Calculated properties

When P21/c SrNb2O6(101) on P63mc BeO(10-10) is calculated with r2SCAN+rVV10 with HSE06 band edges, the VBO (SrNb<sub>2</sub>O<sub>6</sub> relative to BeO) is -0.26 eV and the CBO (SrNb<sub>2</sub>O<sub>6</sub> relative to BeO) is -5.34 eV.
When the Pnnm PtO<sub>2</sub> (100)/Pm-3m CsPbCl<sub>3</sub> (110) interface is calculated with r2SCAN+rVV10 with HSE06 band edges, the VBO (PtO<sub>2</sub> relative to CsPbCl<sub>3</sub>) is -1.21 eV.
We ran r2SCAN+rVV10 with HSE06 band edges on the P6<sub>3</sub>mc BeO (10-10)/Fm-3m PbSe (100) interface and found that its VBO (BeO relative to PbSe) is -3.76 eV.
We ran r2SCAN+rVV10 with HSE06 band edges on the I4/mmm Rb<sub>2</sub>HgO<sub>2</sub> (110)/C2/c Nb<sub>2</sub>O<sub>5</sub> (100) interface and found that its VBO (Rb<sub>2</sub>HgO<sub>2</sub> relative to Nb<sub>2</sub>O<sub>5</sub>) is 0.85 eV and its CBO (Rb<sub>2</sub>HgO<sub>2</sub> relative to Nb<sub>2</sub>O<sub>5</sub>) is 0.14 eV.
When the Pbcm CaNb<sub>2</sub>O<sub>4</sub> (010)/Pnma SrCO<sub>3</sub> (001) interface is calculated with r2SCAN+rVV10 with HSE06 band edges, the VBO (CaNb<sub>2</sub>O<sub>4</sub> relative to SrCO<sub>3</sub>) is 4.27 eV and the CBO (CaNb<sub>2</sub>O<sub>4</sub> relative to SrCO<sub>3</sub>) is -0.0378 eV.
When the Pnma TcP<sub>3</sub> (100)/P2/c ScTaO<sub>4</sub> (010) interface is calculated with r2SCAN+rVV10 with HSE06 band edges, the VBO (TcP<sub>3</sub> relative to ScTaO<sub>4</sub>) is 2.76 eV and the CBO (TcP<sub>3</sub> relative to ScTaO<sub>4</sub>) is -2.08 eV.
When the P6<sub>3</sub>mc AlN (10-10)/Fm-3m CaSe (100) interface is calculated with r2SCAN+rVV10 with HSE06 band edges, the VBO (AlN relative to CaSe) is -0.979 eV and the CBO (AlN relative to CaSe) is 1.82 eV.
When Fd-3m C(111) on F-43m DyNiSb(110), fit 2 is calculated with r2SCAN+rVV10 with HSE06 band edges (remark: 4f levels left out), the VBO (C relative to DyNiSb) is -1.12 eV and the CBO (C relative to DyNiSb) is 3.75 eV.
When the Fd-3m Si (111)/Fm-3m Mg<sub>2</sub>Ge (111) interface is calculated with r2SCAN+rVV10 with HSE06 band edges, the VBO (Si relative to Mg<sub>2</sub>Ge) is -0.23 eV and the CBO (Si relative to Mg<sub>2</sub>Ge) is 0.46 eV.
When the Fm-3m RbH (100)/P6<sub>3</sub>/mmc MoSe<sub>2</sub> (0001) interface is calculated with r2SCAN+rVV10 with HSE06 band edges, the VBO (RbH relative to MoSe<sub>2</sub>) is 0.479 eV and the CBO (RbH relative to MoSe<sub>2</sub>) is 2.98 eV.
When the R-3m BaGeF<sub>6</sub> (01-12)/Pm-3m BaSnO<sub>3</sub> (110) interface is calculated with r2SCAN+rVV10 with HSE06 band edges, the VBO (BaGeF<sub>6</sub> relative to BaSnO<sub>3</sub>) is -2.88 eV and the CBO (BaGeF<sub>6</sub> relative to BaSnO<sub>3</sub>) is 3.09 eV.
We ran r2SCAN+rVV10 with HSE06 band edges on the Pnma SnS (100)/I-42d AgAlSe<sub>2</sub> (103) interface and found that its VBO (SnS relative to AgAlSe<sub>2</sub>) is 1.05 eV.
We ran r2SCAN+rVV10 with HSE06 band edges on the P6<sub>3</sub>/m LaBr<sub>3</sub> (10-10)/I4/mmm BaO<sub>2</sub> (001) interface and found that its VBO (LaBr<sub>3</sub> relative to BaO<sub>2</sub>) is -1.76 eV and its CBO (LaBr<sub>3</sub> relative to BaO<sub>2</sub>) is -1.21 eV.
We ran r2SCAN+rVV10 with HSE06 band edges on the P6<sub>3</sub>/mmc BN (0001)/P-3m1 CaMg<sub>2</sub>As<sub>2</sub> (0001) interface and found that its VBO (BN relative to CaMg<sub>2</sub>As<sub>2</sub>) is -3.55 eV and its CBO (BN relative to CaMg<sub>2</sub>As<sub>2</sub>) is 0.12 eV.
We ran r2SCAN+rVV10 with HSE06 band edges on the P-3m1 CaMg<sub>2</sub>As<sub>2</sub> (10-11)/Fm-3m LiH (100) interface and found that its VBO (CaMg<sub>2</sub>As<sub>2</sub> relative to LiH) is 1.65 eV and its CBO (CaMg<sub>2</sub>As<sub>2</sub> relative to LiH) is -0.472 eV.
We ran r2SCAN+rVV10 with HSE06 band edges on Fm-3m KI(100) on Pnma SrGd2O4(001) (remark: 4f levels left out) and found that its VBO (KI relative to SrGd<sub>2</sub>O<sub>4</sub>) is 0.277 eV and its CBO (KI relative to SrGd<sub>2</sub>O<sub>4</sub>) is -0.0999 eV.
When the I4mm BaSrTi<sub>2</sub>O<sub>6</sub> (100) [perovskite (110)]/R3c BiFeO<sub>3</sub> (11-20) interface is calculated with r2SCAN+rVV10 with HSE06 band edges, the VBO (BaSrTi<sub>2</sub>O<sub>6</sub> relative to BiFeO<sub>3</sub>) is -0.34 eV and the CBO (BaSrTi<sub>2</sub>O<sub>6</sub> relative to BiFeO<sub>3</sub>) is -0.41 eV.
When the P-3m1 La<sub>2</sub>O<sub>2</sub>Se (0001)/Fm-3m TbN (100) interface is calculated with r2SCAN+rVV10 with HSE06 band edges (remark: 4f levels left out), the VBO (La<sub>2</sub>O<sub>2</sub>Se relative to TbN) is -1.11 eV and the CBO (La<sub>2</sub>O<sub>2</sub>Se relative to TbN) is 1.42 eV.
When the I4/mmm Rb<sub>2</sub>CaH<sub>4</sub> (001)/P2<sub>1</sub> Te<sub>2</sub>O<sub>5</sub> (001) interface is calculated with r2SCAN+rVV10 with HSE06 band edges, the VBO (Rb<sub>2</sub>CaH<sub>4</sub> relative to Te<sub>2</sub>O<sub>5</sub>) is 0.736 eV and the CBO (Rb<sub>2</sub>CaH<sub>4</sub> relative to Te<sub>2</sub>O<sub>5</sub>) is 1.83 eV.
We ran r2SCAN+rVV10 on the F-43m CuBr (110)/F-43m CdS (110) interface (remark: not checked against measurements) and found that its VBO (CuBr relative to CdS) is 1.57 eV and its CBO (CuBr relative to CdS) is 0.93 eV.
We ran r2SCAN+rVV10 with HSE06 band edges on Pnnm OsSb2(010) on R-3 CaPdF6(01-12) and found that its VBO (OsSb<sub>2</sub> relative to CaPdF<sub>6</sub>) is 3.23 eV and its CBO (OsSb<sub>2</sub> relative to CaPdF<sub>6</sub>) is -0.322 eV.
When the P4<sub>3</sub>2<sub>1</sub>2 SiO<sub>2</sub> (101)/F-43m YNiBi (110) interface is calculated with r2SCAN+rVV10 with HSE06 band edges, the VBO (SiO<sub>2</sub> relative to YNiBi) is -4.66 eV and the CBO (SiO<sub>2</sub> relative to YNiBi) is 2.71 eV.
We ran r2SCAN+rVV10 with HSE06 band edges on C2/m Al2O3(100) on I-42d MgGeP2(001) and found that its VBO (Al<sub>2</sub>O<sub>3</sub> relative to MgGeP<sub>2</sub>) is -2.82 eV and its CBO (Al<sub>2</sub>O<sub>3</sub> relative to MgGeP<sub>2</sub>) is 1.73 eV.
We ran r2SCAN+rVV10 with HSE06 band edges on the Fm-3m BaO (100)/P6<sub>3</sub>/mmc WS<sub>2</sub> (0001) interface and found that its VBO (BaO relative to WS<sub>2</sub>) is 0.31 eV and its CBO (BaO relative to WS<sub>2</sub>) is 2.03 eV.